Calculated properties

Formula & Symmetry & System & Method & Remark & Result \\
\hline
cubic La$_2$Zr$_2$O$_7$(110)/cubic GeTe(110) junction & - & - & r²SCAN+rVV10 with HSE06 band edges & - & valence offset (film less substrate) -3.34 eV; conduction offset (film less substrate) 1.92 eV \\
monoclinic Bi$_3$Zn$_2$Sr$_2$ & No. 12 & - & r²SCAN+rVV10 & - & states at the Fermi level per eV per atom of its element (Sr 4d) 0.017; states at the Fermi level per eV per atom of its element (Zn 3d) 0.001; states at the Fermi level per eV per atom of its element (Bi 6s) 0.002; states at the Fermi level per eV per atom of its element (Bi 6p) 0.051 \\
Sc3S2 & R-3c & - & r2SCAN meta-GGA & - & nearest neighbours (Sc–S) 2.51 Å \\
tetragonal CoSr$_2$N$_2$ & No. 139 & - & HSE06 hybrid DFT & - & electronic permittivity 5.73; refractive index 2.39; birefringence 0.229; reflectance below the gap 0.169; electronic polarisability 13.6 Å³ per formula unit \\
Pd3Au2Sn & Cmmm & - & r2SCAN meta-GGA & - & volume 16.7 Å³/atom \\
trigonal Ge$_2$As$_2$S$_5$ & No. 164 & - & r²SCAN+rVV10 & - & lowest optical phonon at the zone centre (negative if imaginary) -104.0 cm⁻¹ \\
double perovskite La$_2$LiSbO$_6$ & - & electron carriers & r²SCAN + spin-orbit coupling & - & Seebeck coefficient at 600 K (doping 1e+18 per cm³) -603 μV/K; Seebeck coefficient at 600 K (doping 1e+19 per cm³) -405 μV/K; Seebeck coefficient at 600 K (doping 1e+20 per cm³) -215 μV/K; Seebeck coefficient at 600 K (doping 1e+21 per cm³) -63 μV/K \\
Mg3CoRh2Sn3 & P-62m & - & r2SCAN meta-GGA & - & sizes of spin moments (with spin-orbit coupling, Co) 0.88 μB; net spin moment (with spin-orbit coupling) 0.68 μB per formula unit \\
rhombohedral Zn$_{15}$Cu$_2$Ca$_2$ & No. 166 & neutral Cu vacancy ($\mathrm{V_{Cu}}$), Cu-rich & r2SCAN meta-GGA & - & defect formation energy 0.62 eV \\
orthorhombic In$_4$Pd$_2$Tb$_5$ & No. 55 & - & r2SCAN meta-GGA & 4f levels left out & calculated band gap 0.00 eV \\
monoclinic Pd$_3$Mg$_9$La & No. 12 & - & r2SCAN meta-GGA & - & width of hyperbolic range 0.00 eV; mean interband ε2 from 800 to 2500 nm 53 \\
NbCoRhIr & Pmmm & - & r2SCAN meta-GGA & - & electrons per atom (filled shells, Ir 5d) 7.9; band centre from the Fermi level (filled shells, Ir 5d) -3.43 eV \\
trigonal ScSrKCl$_6$ & No. 163 & - & r²SCAN+rVV10 & - & electron mass (in the ab plane) 28 m_e \\
cubic SnCr$_4$S$_8$ & No. 216 & - & r²SCAN, Reuss's bound at 300 K & - & Reuss bulk modulus at 300 K by r2SCAN 58.2 GPa \\
rhombohedral Sn$_3$TeSe$_8$ & No. 166 & Sn self-interstitial ($\mathrm{Sn_{i}}$) & r²SCAN+rVV10 with HSE06 band edges & further charges may be stable & transition level above valence band (+2/+1) 0.26 eV; transition level below conduction band (+2/+1) 0.05 eV; transition level above valence band (+1/0) 0.29 eV; transition level below conduction band (+1/0) 0.01 eV \\
KGdTe2 & R-3m & at 300 K & r²SCAN+rVV10 & - & lattice thermal conductivity (a) 3.8 W/(m K); lattice thermal conductivity (b) 3.8 W/(m K); lattice thermal conductivity (c) 2.0 W/(m K) \\
cubic Mg$_3$La & No. 225 & - & r2SCAN meta-GGA & - & phonon energy below which half of the resistivity at 77 K lies 9.1 meV \\
tetragonal ZnCr$_2$ & No. 139 & - & PET-OMat-S (machine-learned potential) & not the ground state; doubtful: the cell is unstable against strain in DFT & bulk modulus 11 GPa \\
Gd2Si2O7 & P21/c & - & r2SCAN meta-GGA & - & Curie Weiss temperature -2.8 K \\
rhombohedral Al$_5$In$_2$As$_6$P & No. 160 & - & PET-OMAD-S (machine-learned potential) & - & shear modulus (Hill average) 32.38 GPa; Young's modulus (Hill average) 83.13 GPa; elastic constant C11 113.8 GPa; elastic constant C12 42.24 GPa; elastic constant C13 34.88 GPa; elastic constant C33 124.6 GPa \\
trigonal Al$_6$Cu$_3$Pt & No. 156 & +2.4% biaxial strain in the (0001) plane, other dimensions held & AM05 & - & density of states within about 0.2 eV of the Fermi level 0.290 states/eV per atom \\
cubic Ir$_3$Sr$_2$O$_9$ & No. 197 & - & HSE06 hybrid DFT & - & sizes of the largest moments within atomic spheres (Ir) 0.31 μB \\
tetragonal TiCs$_4$O$_4$(110) surface & No. 137 & - & r2SCAN meta-GGA & - & surface ionization energy 2.90 eV \\
trigonal PtFe$_8$Ti$_3$ & No. 156 & - & r2SCAN meta-GGA & - & bulk modulus 154 GPa \\